{"formula": "langasite-type Ba3Ga3NbSi2O14", "case": "V_Si[0] defect, μ_Si at the Si-rich limit", "xc": "r2SCAN", "change of net moment [μB]": 0.0}
{"formula": "Mg3VO4", "sg": "Cmmm, orthorhombic", "case": "v_V[0] defect, μ_V at the V-rich limit", "xc": "r2SCAN+U", "change of net moment [μB]": 1}
{"formula": "HfSe3", "sg": "P2_1/m, monoclinic", "case": "V_Hf[0] defect, μ_Hf at the Hf-rich limit", "xc": "r2SCAN+rVV10", "remark": "ends as Se on Hf's site beside a vacancy of Se", "change of net moment [μB]": 0.0}
{"formula": "HgZn2S3", "sg": "Fdd2, orthorhombic", "case": "V_Zn[0] defect, Wyckoff 8a, (x, y, z) = (0, 0, 1.0), Zn-rich chemical potentials", "xc": "r2SCAN", "change of net moment [μB]": 0.0}
{"formula": "1T-ZrS2", "sg": "P-3m1, trigonal", "case": "V_Zr[0] defect, μ_Zr at the Zr-rich limit", "xc": "r2SCAN+rVV10", "change of net moment [μB]": 0.0}
{"formula": "NiScAlO4", "sg": "Imma, orthorhombic", "case": "V_O[0] defect, Wyckoff position 8h (0, 0.0, 0.75), in the O-rich limit", "xc": "r2SCAN+U", "change of net moment [μB]": 0.0}
{"formula": "2H-WSe2", "case": "V_W[0] defect, μ_W at the W-rich limit", "xc": "r2SCAN+rVV10", "change of net moment [μB]": 0.0}
{"formula": "pseudolyonsite (Cu3V2O8)", "case": "v_O[0] defect, 4e site (0.02, 0.74, 0.55), under O-rich conditions", "xc": "r2SCAN", "change of net moment [μB]": 2.2}
{"formula": "CaZn7O8", "sg": "P3m1, trigonal", "case": "V_Zn[0] defect, 3d site (0.5, 0.5, 1.0), under Zn-rich conditions", "xc": "r2SCAN", "change of net moment [μB]": 0.0}